Compound & Space group & Functional & Result \\
\hline
In2Ga2P3As & R3m & DFT-PBEsol & unit cell volume (hexagonal axes) 560.6 Å³; number of formula units Z 3 \\
CuCsC2 & P4/mmm & hybrid DFT (HSE06) & unit cell volume (Z = 1) 115.9 Å³ \\